Simulation summary

With r2SCAN+U, we obtain for CoF₈Y₂ in C2/m an average Bader volume per Y atom of 11.9 Å³, an average Bader volume per Co atom of 9.1 Å³ and an average Bader volume per F atom of 14.0 Å³.

Calculations on Ba₃Rh₄Sb₄ in Immm with r2SCAN+rVV10 yield an average Bader volume per Ba atom of 26.0 Å³, an average Bader volume per Rh atom of 24.0 Å³ and an average Bader volume per Sb atom of 27.6 Å³.

With r2SCAN, we obtain for Al₂Au₃PdZr₂ in P3m1 an average Bader volume per Zr atom of 14.3 Å³, an average Bader volume per Pd atom of 22.1 Å³, an average Bader volume per Au atom of 25.4 Å³ and an average Bader volume per Al atom of 9.0 Å³.

Calculations on Co₂F₆Ni in P4₂/mnm with r2SCAN+U yield an average Bader volume per Ni atom of 8.8 Å³, an average Bader volume per Co atom of 9.2 Å³ and an average Bader volume per F atom of 12.7 Å³.

Calculations on ternary skutterudite Ge₃Ir₂S₃ in R3̄ with r2SCAN yield an average Bader volume per Ge atom of 15.3 Å³, an average Bader volume per Ir atom of 19.2 Å³ and an average Bader volume per S atom of 19.8 Å³.

With r2SCAN, we obtain for BaMgSr₂ in P4mm an average Bader volume per Ba atom of 42.9 Å³, an average Bader volume per Sr atom of 48.4 Å³ and an average Bader volume per Mg atom of 57.8 Å³.

Calculations on CaGa₄Pd in Pmma with r2SCAN yield an average Bader volume per Ca atom of 14.0 Å³, an average Bader volume per Pd atom of 20.4 Å³ and an average Bader volume per Ga atom of 19.3 Å³.

With r2SCAN, we obtain for S₂Sc₃ in R3̄c an average Bader volume per Sc atom of 15.1 Å³ and an average Bader volume per S atom of 27.1 Å³.

Calculations on Li2NiCl5 in Cmcm with r2SCAN+U+rVV10 yield an average Bader volume per Li atom of 3.6 Å³, an average Bader volume per Ni atom of 9.3 Å³ and an average Bader volume per Cl atom of 29.0 Å³.

Calculations on TaNbBeB in Amm2 with r2SCAN yield an average Bader volume per Ta atom of 14.7 Å³, an average Bader volume per Nb atom of 14.6 Å³, an average Bader volume per Be atom of 5.0 Å³ and an average Bader volume per B atom of 14.1 Å³.

With r2SCAN+U, we obtain for F₈Pb₂U in I4/mmm an average Bader volume per Pb atom of 21.4 Å³, an average Bader volume per U atom of 16.2 Å³ and an average Bader volume per F atom of 15.5 Å³.

Calculations on B₄NbTa₂ in Immm with r2SCAN yield an average Bader volume per Ta atom of 12.8 Å³, an average Bader volume per Nb atom of 11.3 Å³ and an average Bader volume per B atom of 8.9 Å³.

Calculations on Mn₃Mo₁₃ in Amm2 with r2SCAN yield an average Bader volume per Mo atom of 15.9 Å³ and an average Bader volume per Mn atom of 12.7 Å³.

With r2SCAN, we obtain for C₃LaMn₂ in Cmcm an average Bader volume per La atom of 21.2 Å³, an average Bader volume per Mn atom of 10.0 Å³ and an average Bader volume per C atom of 12.4 Å³.

Calculations on PbFe3(P2O7)2 in P21/c with r2SCAN+U yield an average Bader volume per Pb atom of 21.4 Å³, an average Bader volume per Fe atom of 9.7 Å³, an average Bader volume per P atom of 2.8 Å³ and an average Bader volume per O atom of 14.4 Å³.

With r2SCAN, we obtain for Ta3CSb in Cmcm an average Bader volume per Ta atom of 15.0 Å³, an average Bader volume per C atom of 11.4 Å³ and an average Bader volume per Sb atom of 24.6 Å³.